Simulation summary

With r2SCAN+U+rVV10, we obtain for CrAgTlCl6 (C2) a hole effective mass along a direction 3° from [10−1] of 1.4 m0, a mh* along b of 2.3 m0 and a hole effective mass along a direction 3° from [101] of 6.2 m0.